Crystal, Symmetry, Functional, Remark, Result
WB26N27, Cm, r2SCAN meta-GGA, -, unit cell volume (108 atoms) 1013 Å³
NbMo, Pm-3m, DFT (PBEsol), -, unit cell volume 32.58 Å³; number of formula units Z 1
As4NI, P3m1, rev-vdW-DF2, -, unit cell volume (12 atoms) 256.0 Å³; volume per atom 21.33 Å³
Fe2PdPt, P4/mmm, r2SCAN meta-GGA, -, unit cell volume 55.20 Å³; number of formula units Z 1
Ti5O7Cl6, C2, r2SCAN meta-GGA, -, unit cell volume (36 atoms) 1023 Å³; volume per atom 28.41 Å³
URhIn, P-62m, r2SCAN meta-GGA, -, unit cell volume (9 atoms) 192.0 Å³
BaHF, F-43m, DFT (PBEsol), -, unit cell volume 239.0 Å³; number of atoms in the cell 12
Zr3MoTi4Si8, Pmm2, DFT (PBE), -, unit cell volume 258.6 Å³; number of atoms in the cell 16; volume per atom 16.17 Å³
L12 Fe3Pt, Pm-3m, MEAM (force field), -, unit cell volume (4 atoms) 50.44 Å³; volume per atom 12.61 Å³
La2BiO2, I4/mmm, r2SCAN meta-GGA, -, unit cell volume (Z = 2) 236.9 Å³
Sr2ZrSnO6, I4/m, rigid-ion Morse (force field), -, unit cell volume (Z = 2) 275.0 Å³; volume per atom 13.75 Å³
ZnAlPSe, Pmn2_1, r2SCAN+rVV10, -, unit cell volume 170.6 Å³; number of atoms in the cell 8
Hg3Se2Te, Imm2, DFT (PBE), doubtful, unit cell volume (Z = 2) 392.5 Å³
Ta3RuCN3, Pm, optPBE-vdW, -, unit cell volume (8 atoms) 88.99 Å³; volume per atom 11.12 Å³
ordered Y2GeBr0.5Cl1.5, Cm, HSE06+D3(BJ), -, unit cell volume 519.7 Å³; number of atoms in the cell 20; volume per atom 25.99 Å³
Zr8CuNiGa2, P422, HSE06 hybrid DFT, -, unit cell volume 235.2 Å³; number of formula units Z 1; volume per atom 19.60 Å³
CaPb2S3, I4/mmm, DFT-LDA, -, unit cell volume 287.5 Å³; number of atoms in the cell 12
bcc W, -, r2SCAN meta-GGA, -, unit cell volume 31.83 Å³; number of atoms in the cell 2
RbBiO3, Pm-3m, PET-OMat-S (machine-learned potential), -, unit cell volume (5 atoms) 81.67 Å³
Pt2Cu3, R-3m, r2SCAN meta-GGA, -, "unit cell volume (hexagonal axes, 15 atoms) 198.9 Å³; volume per atom 13.26 Å³"
SnTe, Pm-3m, WC, -, unit cell volume 55.45 Å³; number of formula units Z 1
VRhGe, P2_1/m, DFT (PBE), -, unit cell volume (12 atoms) 176.3 Å³
ZrGeO4, I41/amd, PBEsol+U, -, unit cell volume (Z = 4) 281.7 Å³
GaSBr, Pmn21, HSE06+D3, -, unit cell volume 159.5 Å³; number of formula units Z 2
CeNiSi2, Cmcm, MACE-MPA-0 (machine-learned potential), -, unit cell volume (16 atoms) 274.3 Å³; volume per atom 17.15 Å³
BaCaAu2Ag2, C2/m, PET-OMat-S (machine-learned potential), -, unit cell volume 319.3 Å³; number of formula units Z 2
LiZrRhIn, F-43m, r2SCAN meta-GGA, -, unit cell volume (16 atoms) 272.2 Å³; volume per atom 17.01 Å³
Co2PdNi2, R-3m, PET-OMat-S (machine-learned potential), -, "unit cell volume (hexagonal axes, 15 atoms) 178.0 Å³"
WHfN2, P-6m2, DFT (PBE), -, unit cell volume 44.02 Å³; number of atoms in the cell 4
TeS, C2, optB88-vdW, -, unit cell volume 344.6 Å³; number of formula units Z 6; volume per atom 28.72 Å³
NaAg3ZrSe2S2, Cmm2, Hartree-Fock, -, unit cell volume 612.6 Å³; number of formula units Z 2
Cr3Si-type Nb3Pt, -, r2SCAN+rVV10, -, unit cell volume (8 atoms) 139.3 Å³